DFT results

## cubic magnesium rhodium nitride (Mg2Rh6N) in Fm-3m, cubic
DFT (r2SCAN) results
energy above hull: 56 meV/atom
cohesive energy: 4.81 eV/atom
states at Fermi level: 0.66 per eV per atom
unenhanced Sommerfeld coefficient: 13.95 mJ/(mol K²)
density: 9.32 g/cm³

## tetragonal Sr-Rh-Pd-Ga compound SrRhPdGa2 in P4/nmm, tetragonal
DFT (r2SCAN) results
energy above hull: 35 meV/atom
cohesive energy: 4.14 eV/atom
states at Fermi level: 0.50 per eV per atom
unenhanced Sommerfeld coefficient: 5.90 mJ/(mol K²)
density: 7.46 g/cm³

## Y3ZnC3 in Pmma
r²SCAN+rVV10 results
energy above hull: 28 meV/atom
cohesive energy: 5.86 eV/atom
states at Fermi level: 0.27 per eV per atom
unenhanced Sommerfeld coefficient: 4.48 mJ/(mol K²)
density: 4.93 g/cm³

## triclinic Cu2IBr4 in P1, triclinic
r²SCAN+rVV10 results
energy above hull: 115 meV/atom
cohesive energy: 2.48 eV/atom
states at Fermi level: 0.23 per eV per atom
unenhanced Sommerfeld coefficient: 3.78 mJ/(mol K²)
density: 4.70 g/cm³
formation energy with spin-orbit coupling: -0.247 eV/atom

## cubic Ca-Y-Ag-Al compound CaYAgAl in F-43m, cubic
DFT (r2SCAN) results
energy above hull: 82 meV/atom
cohesive energy: 3.48 eV/atom
states at Fermi level: 0.58 per eV per atom
unenhanced Sommerfeld coefficient: 5.44 mJ/(mol K²)
density: 4.46 g/cm³

## Ag2Au6In in C2/m
DFT (r2SCAN) results
energy above hull: 19 meV/atom
cohesive energy: 3.28 eV/atom
states at Fermi level: 0.27 per eV per atom
unenhanced Sommerfeld coefficient: 5.67 mJ/(mol K²)
density: 15.63 g/cm³
formation energy with spin-orbit coupling: -0.089 eV/atom

## orthorhombic Sc-Hf-Rh compound Sc3HfRh2 in Pmc2_1, orthorhombic
DFT (r2SCAN) results
energy above hull: 51 meV/atom
cohesive energy: 5.56 eV/atom
states at Fermi level: 0.85 per eV per atom
unenhanced Sommerfeld coefficient: 12.00 mJ/(mol K²)
density: 7.33 g/cm³
formation energy with spin-orbit coupling: -0.675 eV/atom

## tetragonal calcium palladium aluminum silicide (Ca2Pd3Al4Si) in P-4m2, tetragonal
DFT (r2SCAN) results
energy above hull: 112 meV/atom
cohesive energy: 4.23 eV/atom
states at Fermi level: 0.42 per eV per atom
unenhanced Sommerfeld coefficient: 9.9 mJ/(mol K²)
density: 4.74 g/cm³

## ScTi2SnC in P4/mmm
DFT (r2SCAN) results
energy above hull: 84 meV/atom
cohesive energy: 5.56 eV/atom
states at Fermi level: 0.60 per eV per atom
unenhanced Sommerfeld coefficient: 7.10 mJ/(mol K²)
density: 5.53 g/cm³
formation energy with spin-orbit coupling: -0.706 eV/atom

## orthorhombic magnesium iron cobalt germanide (Mg2FeCoGe2) in Ibam, orthorhombic
DFT (r2SCAN) results
energy above hull: 80 meV/atom
cohesive energy: 3.60 eV/atom
states at Fermi level: 0.26 per eV per atom
unenhanced Sommerfeld coefficient: 3.60 mJ/(mol K²)
density: 5.35 g/cm³

## cubic Ba2CmTiO6 in Fm-3m, cubic
DFT (r2SCAN) results
energy above hull: 47 meV/atom
cohesive energy: 6.14 eV/atom
states at Fermi level: 0.35 per eV per atom
unenhanced Sommerfeld coefficient: 1.01 ×10⁻⁴ k_B/K per atom
density: 7.49 g/cm³
net moment: 6 μB per formula unit

## Sc5PtCu2 in I4/mcm
DFT (r2SCAN) results
energy above hull: 42 meV/atom
cohesive energy: 4.70 eV/atom
states at Fermi level: 1.05 per eV per atom
unenhanced Sommerfeld coefficient: 19.84 mJ/(mol K²)
density: 5.85 g/cm³
formation energy with spin-orbit coupling: -0.497 eV/atom

## monoclinic Ba2N2I in C2/c, monoclinic
r²SCAN+rVV10 results
energy above hull: 0.0 meV/atom
cohesive energy: 4.35 eV/atom
states at Fermi level: 0.34 per eV per atom
unenhanced Sommerfeld coefficient: 3.95 mJ/(mol K²)
density: 5.34 g/cm³
formation energy with spin-orbit coupling: -1.245 eV/atom

## tetragonal La-Ag-Al compound La6AgAl in I4/mmm, tetragonal
DFT (r2SCAN) results
energy above hull: 40 meV/atom
cohesive energy: 3.91 eV/atom
states at Fermi level: 0.90 per eV per atom
unenhanced Sommerfeld coefficient: 17.04 mJ/(mol K²)
density: 6.35 g/cm³

## monoclinic Ca-Pd compound Ca5Pd2 in C2/c, monoclinic
DFT (r2SCAN) results
energy above hull: 0.0 meV/atom
cohesive energy: 3.14 eV/atom
states at Fermi level: 0.57 per eV per atom
unenhanced Sommerfeld coefficient: 9.38 mJ/(mol K²)
density: 3.26 g/cm³

## CaSc2Ga3 in P4/mmm
DFT (r2SCAN) results
energy above hull: 56 meV/atom
cohesive energy: 3.69 eV/atom
states at Fermi level: 0.55 per eV per atom
unenhanced Sommerfeld coefficient: 7.80 mJ/(mol K²)
density: 4.62 g/cm³

## Rb3Cu2NiCl9 in P-3m1
r²SCAN+U results
energy above hull: 61 meV/atom
states at Fermi level: 0.16 per eV per atom
unenhanced Sommerfeld coefficient: 5.7 mJ/(mol K²)
density: 3.66 g/cm³

## orthorhombic copper zinc silicide (Cu4ZnSi) in Cmcm, orthorhombic
DFT (r2SCAN) results
energy above hull: 99 meV/atom
cohesive energy: 3.61 eV/atom
states at Fermi level: 0.32 per eV per atom
unenhanced Sommerfeld coefficient: 4.50 mJ/(mol K²)
density: 7.55 g/cm³

## γ-brass Zn11Co2
DFT (r2SCAN) results
energy above hull: 0.0 meV/atom
cohesive energy: 2.04 eV/atom
states at Fermi level: 0.26 per eV per atom
unenhanced Sommerfeld coefficient: 7.9 mJ/(mol K²)
density: 8.06 g/cm³

## tetragonal Y-Pt-Au compound YPt2Au in I-4m2, tetragonal
DFT (r2SCAN) results
energy above hull: 70 meV/atom
cohesive energy: 5.63 eV/atom
states at Fermi level: 0.24 per eV per atom
unenhanced Sommerfeld coefficient: 2.28 mJ/(mol K²)
density: 15.56 g/cm³
formation energy with spin-orbit coupling: -0.873 eV/atom

## MgIr5Ga4 in P4/mmm
DFT (r2SCAN) results
energy above hull: 32 meV/atom
cohesive energy: 5.36 eV/atom
states at Fermi level: 0.15 per eV per atom
unenhanced Sommerfeld coefficient: 3.6 mJ/(mol K²)
density: 15.02 g/cm³
formation energy with spin-orbit coupling: -0.460 eV/atom

## BaFeRhAs2 in I-4m2
DFT (r2SCAN) results
energy above hull: 39 meV/atom
cohesive energy: 4.35 eV/atom
states at Fermi level: 0.72 per eV per atom
unenhanced Sommerfeld coefficient: 8.50 mJ/(mol K²)
density: 6.91 g/cm³

## SrMg4 in I4/m
DFT (r2SCAN) results
energy above hull: 85 meV/atom
cohesive energy: 1.72 eV/atom
states at Fermi level: 0.42 per eV per atom
unenhanced Sommerfeld coefficient: 4.95 mJ/(mol K²)
density: 2.19 g/cm³

## Mg2HfAu3 in P4/mmm
DFT (r2SCAN) results
energy above hull: 35 meV/atom
cohesive energy: 3.91 eV/atom
states at Fermi level: 0.40 per eV per atom
unenhanced Sommerfeld coefficient: 5.70 mJ/(mol K²)
density: 12.49 g/cm³
formation energy with spin-orbit coupling: -0.581 eV/atom